First-principles data

Calculations on Be4SO3 (#38) (-2% biaxial strain in the (001) plane) with r2SCAN yield a maximum distance from Be to its first-shell neighbors of 1.771 Å and a strain perpendicular to the (001) plane of 1.092 %.